Calculated properties

Crystal  Space group  Method  Result
BiOsSe  P21/c, no. 14  r2SCAN+rVV10  conventional cell volume (Z = 4) 253.7 Å³; volume per atom 21.14 Å³
NaTaAs2  I-42d  PBEsol  conventional cell volume (16 atoms) 462.8 Å³; volume per atom 28.93 Å³
La2CoGa  R3m, no. 160  r²SCAN  volume of the conventional unit cell (hexagonal axes) 297.5 Å³; number of atoms in the cell 12; volume per atom 24.79 Å³
BeHF  P-1, no. 2  r²SCAN  unit-cell volume 189.4 Å³; number of formula units Z 6; volume per atom 10.52 Å³